Calculated properties

PBE+D3(BJ) gives Sb2S3 [R-3m] a conventional cell volume (hexagonal axes, Z = 3) of 354.1 Å³.

DFT (PBEsol) gives orthorhombic CaNiIn4 [Cmcm, No. 63] a volume of the unit cell (24 atoms) of 523.9 Å³.

MACE-MPA-0 (machine-learned potential) predicts that tetragonal Ti3Ru2Ga [P4/mmm, No. 123] has a unit-cell volume of 90.17 Å³ and a number of atoms in the cell of 6.

rVV10 predicts that B2 YIn [Pm-3m] has a cell volume V of 53.69 Å³ and a number of formula units Z of 1.

DFT (r2SCAN) gives BaNiIn [P-6m2] a cell volume V (Z = 1) of 86.58 Å³.

DFT (r2SCAN) predicts that CaAu4Al8Si [P4mm] has a unit cell volume of 259.3 Å³ and a number of atoms in the cell of 14.

SG4 gives orthorhombic LaLuO3 a unit cell volume of 288.5 Å³ and a number of atoms in the cell of 20.

PBE+D3(BJ) predicts that tetragonal CdZrO2Br2 [P4mm, No. 99] has a cell volume of 114.1 Å³ and a number of atoms in the cell of 6.

revPBE0 gives tetragonal CuAuCdSnTe4 [I-4, No. 82] a cell volume of 517.2 Å³, a number of atoms in the cell of 16 and a volume per atom of 32.32 Å³.

DFT (r2SCAN) gives orthorhombic EuTa2WS6 [Amm2, No. 38] a unit cell volume of 417.8 Å³, a number of atoms in the cell of 20 and a volume per atom of 20.89 Å³.

DFT (PBEsol) gives orthorhombic CoPt [Amm2, No. 38] a conventional cell volume (Z = 6) of 155.7 Å³.

DFT-LDA predicts that tetragonal NbPt2 [I4/mmm, No. 139] has a unit cell volume (6 atoms) of 94.98 Å³.

DFT (r2SCAN) predicts that monoclinic MgScNb2N5 [Cm, No. 8] has a cell volume of 212.9 Å³ and a number of atoms in the cell of 18.

SevenNet-l3i5 (machine-learned potential) gives Sc2AlNbO7 [Cm] a conventional cell volume of 297.0 Å³, a number of atoms in the cell of 22 and a volume per atom of 13.50 Å³.

DFT (PBEsol) gives orthorhombic BaAg2SiS3Se [Cmm2, No. 35] a cell volume V of 733.0 Å³ and a number of atoms in the cell of 32.

DFT (r2SCAN) predicts that orthorhombic YZr [Pbcm, No. 57] has a volume of the conventional unit cell of 227.8 Å³, a number of atoms in the cell of 8 and a volume per atom of 28.47 Å³.